a-Si0.31N0.43H0.26 (2.112 g/cc) was studied in r2SCAN+rVV10 (remark: a learned potential made the glass; this method failed its lab check; its conductivities tend to be low), where its diffuson thermal conductivity (Allen-Feldman) at 300 K equals 0.800 W/m-K and its thermal diffusivity α at 300 K equals 0.457 mm²/s.

a-Al2O3-SrO-SiO2 (molar ratio 47.1:39.7:13.2) was studied in r2SCAN+rVV10 (remark: a learned potential made the glass; this method failed its lab check; its conductivities tend to be low), where its diffuson thermal conductivity (Allen-Feldman) at 300 K equals 0.872 W/m-K and its thermal diffusivity α at 300 K equals 0.416 mm²/s.

Within r2SCAN+rVV10, a-BaO-TeO2 (molar ratio 10:90) (remark: a learned potential made the glass; this method failed its lab check; its conductivities tend to be low) is found to have a diffuson thermal conductivity (Allen-Feldman) at 300 K of 0.482 W/m-K and a thermal diffusivity α at 300 K of 0.241 mm²/s.